Simulation summary

At the r²SCAN+D3(BJ) level, TiZrHfTe6 (P3m1) shows a minimum optical phonon frequency ω_min at the Γ point (imaginary modes negative) of 20.00 cm^-1.
At the GGA-PBEsol level, LaPtGe3 (I4mm) shows a minimum optical phonon frequency ω_min at the Γ point (imaginary modes negative) of 78.05 cm^-1.